First-principles data

Task: estimate the HISS result for Pt2Ti2GeSi (R3m, #160).
Answer: bulk elastic modulus 190 GPa

Task: estimate the r2SCAN+rVV10 result for SnS6 (P-1).
Answer: bulk elastic modulus 19 GPa

Task: estimate the DFT-r2SCAN result for Sc4P3Te (R-3m, #166).
Answer: bulk elastic modulus 92 GPa

Q: What does DFT-r2SCAN give for TlScTe2 (R-3m)?
A: The bulk elastic modulus is 37 GPa.

Task: estimate the rVV10 result for HfZrGeS6 (P3m1, #156).
Answer: bulk elastic modulus 39 GPa

Q: What does DFT-r2SCAN give for ZnAg2BaF8 (P-1, #2)?
A: The bulk elastic modulus is 49 GPa.

Q: What does SevenNet-0 (machine-learned potential) give for SnLaMg (I4/mmm, #139)?
A: The bulk elastic modulus is 48 GPa.

Task: estimate the DFT-PBEsol result for K3TeO3F3 (R3).
Answer: bulk elastic modulus 34 GPa

Task: estimate the r2SCAN+rVV10 result for La7SiBi2N2 (I4/mmm, #139).
Answer: bulk elastic modulus 65 GPa

Task: estimate the DFT-r2SCAN result for Ca3Sr2Si7 (P-62m, #189).
Answer: bulk elastic modulus 59 GPa

Q: What does DFT-PBEsol give for Al4Mo3Nb (I4mm, #107)?
A: The bulk elastic modulus is 167 GPa.

Q: What does DFT-r2SCAN give for Ti2Si (P6_3/mmc, #194)?
A: The bulk elastic modulus is 148 GPa.

Q: What does DFT-PBEsol give for AgCuCdSiSe4 (I-4)?
A: The bulk elastic modulus is 64 GPa.

Q: What does DFT-r2SCAN give for ScPbO2 (R-3m, #166)?
A: The bulk elastic modulus is 123 GPa.

Task: estimate the DFT-r2SCAN result for AlGa2FeMn2 (P4/nmm, #129).
Answer: bulk elastic modulus 114 GPa

Q: What does MACE-MPA-0 (machine-learned potential) give for PdPt2NiSc4 (R-3m, #166)?
A: The bulk elastic modulus is 120 GPa.